Calculated properties

a film of R-3c Ga2O3(0001) on P4bm Ba2TiSi2O8(100) was studied in r2SCAN+rVV10 with HSE06 band edges, where its valence band offset E_v(Ga2O3) − E_v(Ba2TiSi2O8) equals 0.285 eV and its conduction band offset E_c(Ga2O3) − E_c(Ba2TiSi2O8) equals -0.942 eV.
I41/a ZrGeO4(112) on P63/mmc MoTe2(0001) was studied in r2SCAN+rVV10 with HSE06 band edges, where its valence band offset E_v(ZrGeO4) − E_v(MoTe2) equals -3.36 eV and its conduction band offset E_c(ZrGeO4) − E_c(MoTe2) equals 1.26 eV.
Within r2SCAN+rVV10 with HSE06 band edges, a film of Fd-3m Si(110) on I-42d AgAlS2(110) (remark: this method missed its lab check) is found to have a valence band offset E_v(Si) − E_v(AgAlS2) of 1.73 eV and a conduction band offset E_c(Si) − E_c(AgAlS2) of -0.34 eV.
a film of R-3m MgB9N(10-11) on I4/mmm RbAgO(110) was studied in r2SCAN+rVV10 with HSE06 band edges, where its valence band offset E_v(MgB9N) − E_v(RbAgO) equals 1.93 eV and its conduction band offset E_c(MgB9N) − E_c(RbAgO) equals 1.40 eV.
I-42d MgGeP2(110) on P-4m2 HgCdTe2(001) [zincblende (100)] was studied in r2SCAN+rVV10 with HSE06 band edges, where its valence band offset E_v(MgGeP2) − E_v(HgCdTe2) equals -0.52 eV and its conduction band offset E_c(MgGeP2) − E_c(HgCdTe2) equals 1.14 eV.
a film of I41/a CaWO4(001) on P63mc CdSe(11-20) was studied in r2SCAN+rVV10 with HSE06 band edges, where its valence band offset E_v(CaWO4) − E_v(CdSe) equals -2.81 eV and its conduction band offset E_c(CaWO4) − E_c(CdSe) equals 1.32 eV.
Within r2SCAN+rVV10 with HSE06 band edges, a film of Pn-3m SiC2N4(110) on Fd-3m Ag2MoO4(110) is found to have a valence band offset E_v(SiC2N4) − E_v(Ag2MoO4) of -0.63 eV and a conduction band offset E_c(SiC2N4) − E_c(Ag2MoO4) of 1.43 eV.
a film of P212121 Ag2SiO3(010) on P-4m2 InGaSb2(100) [zincblende (110)] was studied in r2SCAN+rVV10 with HSE06 band edges, where its valence band offset E_v(Ag2SiO3) − E_v(InGaSb2) equals -1.62 eV and its conduction band offset E_c(Ag2SiO3) − E_c(InGaSb2) equals 0.282 eV.
Pnma Bi2S3(100) on Pnma Sb2S3(100) was studied in r2SCAN+rVV10 with HSE06 band edges, where its valence band offset E_v(Bi2S3) − E_v(Sb2S3) equals -0.282 eV.
P-3m1 CaZn2P2(0001) on Fm-3m ZrO2(111) was studied in r2SCAN+rVV10 with HSE06 band edges, where its valence band offset E_v(CaZn2P2) − E_v(ZrO2) equals 3.69 eV and its conduction band offset E_c(CaZn2P2) − E_c(ZrO2) equals 0.19 eV.
Within r2SCAN+rVV10 with HSE06 band edges, Cmc21 Ag2GeS3(100) on C2/c Nb2O5(001) is found to have a valence band offset E_v(Ag2GeS3) − E_v(Nb2O5) of 2.75 eV and a conduction band offset E_c(Ag2GeS3) − E_c(Nb2O5) of 0.261 eV.
P63mc AlN(11-20) on P63mc ZnO(11-20), fit 2 was studied in r2SCAN+rVV10 with HSE06 band edges, where its valence band offset E_v(AlN) − E_v(ZnO) equals 0.0859 eV and its conduction band offset E_c(AlN) − E_c(ZnO) equals 3.21 eV. When the interface of AlN with ZnO is measured, the valence band offset is 0.4 eV (in size, film, ZnO grown by plasma-enhanced MBE, XPS) and the conduction band offset is 3.29 eV (in size, XPS).
a film of P-3m1 Ge2Sb2Te5(0001) on Fd-3m Si(111), lattice match 3 was studied in r2SCAN+rVV10 with HSE06 band edges, where its valence band offset E_v(Ge2Sb2Te5) − E_v(Si) equals 0.357 eV and its conduction band offset E_c(Ge2Sb2Te5) − E_c(Si) equals -0.426 eV.
P-43m Cu3TaSe4(110) on I-42d ZnGeAs2(110) was studied in r2SCAN+rVV10 with HSE06 band edges, where its valence band offset E_v(Cu3TaSe4) − E_v(ZnGeAs2) equals -0.43 eV and its conduction band offset E_c(Cu3TaSe4) − E_c(ZnGeAs2) equals 0.95 eV.
a film of I-42d AgAlS2(110) on I-42d ZnGeP2(110), lattice match 2 was studied in r2SCAN+rVV10 with dielectric-dependent hybrid r2SCAN band edges (remark: this method missed its lab check), where its valence band offset E_v(AgAlS2) − E_v(ZnGeP2) equals -1.45 eV and its conduction band offset E_c(AgAlS2) − E_c(ZnGeP2) equals 0.48 eV.
Within r2SCAN+rVV10 with HSE06 band edges, a film of Ibam SiS2(110) on C2/m AlNbO4(001) is found to have a valence band offset E_v(SiS2) − E_v(AlNbO4) of 1.28 eV and a conduction band offset E_c(SiS2) − E_c(AlNbO4) of 0.0420 eV.
Within r2SCAN+rVV10 with HSE06 band edges, a film of P42/mnm MgF2(100) on P4/nmm LaOF(001) is found to have a valence band offset E_v(MgF2) − E_v(LaOF) of -2.96 eV and a conduction band offset E_c(MgF2) − E_c(LaOF) of 0.280 eV.
Fm-3m RbH(100) on Fm-3m GeTe(100) was studied in r2SCAN+rVV10 with HSE06 band edges, where its valence band offset E_v(RbH) − E_v(GeTe) equals -0.628 eV and its conduction band offset E_c(RbH) − E_c(GeTe) equals 2.99 eV.
a film of P-4m2 Ga2AsP(001) [zincblende (100)] on R-3m CdCN2(01-12) was studied in r2SCAN+rVV10 with HSE06 band edges, where its valence band offset E_v(Ga2AsP) − E_v(CdCN2) equals 1.57 eV and its conduction band offset E_c(Ga2AsP) − E_c(CdCN2) equals -0.270 eV.
Within r2SCAN+rVV10 with HSE06 band edges, a film of P63/mmc AgAlO2(10-10) on P-4m2 CdZnTe2(112) [zincblende (110)] is found to have a valence band offset E_v(AgAlO2) − E_v(CdZnTe2) of -1.51 eV and a conduction band offset E_c(AgAlO2) − E_c(CdZnTe2) of -0.16 eV.
Within r2SCAN+rVV10 with HSE06 band edges, a film of P-3m1 MgAl2C2(10-11) on Fm-3m NaI(110) is found to have a valence band offset E_v(MgAl2C2) − E_v(NaI) of 2.13 eV and a conduction band offset E_c(MgAl2C2) − E_c(NaI) of 0.19 eV.
a film of P-3m1 MgO2H2(0001) on Fm-3m ZrO2(111) was studied in r2SCAN+rVV10 with HSE06 band edges, where its valence band offset E_v(MgO2H2) − E_v(ZrO2) equals 1.78 eV and its conduction band offset E_c(MgO2H2) − E_c(ZrO2) equals 3.33 eV.
a film of I4/mmm Bi2O2Se(103) on I-42d AgAlS2(101) was studied in r2SCAN+rVV10 with HSE06 band edges, where its valence band offset E_v(Bi2O2Se) − E_v(AgAlS2) equals -0.286 eV and its conduction band offset E_c(Bi2O2Se) − E_c(AgAlS2) equals -2.53 eV.
a film of C2/c SrGeO3(10-1) on Pnma GeSe(100) was studied in r2SCAN+rVV10 with HSE06 band edges, where its valence band offset E_v(SrGeO3) − E_v(GeSe) equals -3.62 eV and its conduction band offset E_c(SrGeO3) − E_c(GeSe) equals 0.320 eV.
Within r2SCAN+rVV10 with HSE06 band edges, a film of P-4m2 InGaAs2(100) [zincblende (110)] on Fm-3m Rb2TeCl6(110) is found to have a valence band offset E_v(InGaAs2) − E_v(Rb2TeCl6) of 2.51 eV and a conduction band offset E_c(InGaAs2) − E_c(Rb2TeCl6) of -0.01 eV.
a film of C2/m Ga2O3(100) on P42/mnm SnO2(101) was studied in r2SCAN+rVV10 with HSE06 band edges, where its valence band offset E_v(Ga2O3) − E_v(SnO2) equals 0.0917 eV and its conduction band offset E_c(Ga2O3) − E_c(SnO2) equals 1.41 eV.
Within r2SCAN+rVV10 with HSE06 band edges, a film of P-3m1 Ge2Sb2Te5(0001) on Fddd RuGa2(010) is found to have a valence band offset E_v(Ge2Sb2Te5) − E_v(RuGa2) of -0.429 eV and a conduction band offset E_c(Ge2Sb2Te5) − E_c(RuGa2) of -0.686 eV.
Within r2SCAN+rVV10 with HSE06 band edges, a film of Pmc21 AlGaN2(010) [wurtzite (10-10)] on P63/mmc BN(0001) is found to have a valence band offset E_v(AlGaN2) − E_v(BN) of 0.02 eV and a conduction band offset E_c(AlGaN2) − E_c(BN) of -1.11 eV.
Within r2SCAN+rVV10 with HSE06 band edges, a film of F-43m ZnSe(100) on Fm-3m KH(100) is found to have a valence band offset E_v(ZnSe) − E_v(KH) of 1.16 eV and a conduction band offset E_c(ZnSe) − E_c(KH) of -1.00 eV.
R-3m Ba3P2O8(0001) on P63/mmc MoSe2(0001) was studied in r2SCAN+rVV10 with HSE06 band edges, where its valence band offset E_v(Ba3P2O8) − E_v(MoSe2) equals -0.502 eV and its conduction band offset E_c(Ba3P2O8) − E_c(MoSe2) equals 5.15 eV.
P-4m2 Si3Ge(112) [diamond structure (110)] on Pnnm InS(100) was studied in r2SCAN+rVV10 with HSE06 band edges, where its valence band offset E_v(Si3Ge) − E_v(InS) equals 1.67 eV and its conduction band offset E_c(Si3Ge) − E_c(InS) equals 0.60 eV.
a film of F-43m InSb(110) on Fm-3m SnTe(110) was studied in r2SCAN+rVV10 with HSE06 band edges, where its valence band offset E_v(InSb) − E_v(SnTe) equals -0.149 eV and its conduction band offset E_c(InSb) − E_c(SnTe) equals -0.315 eV.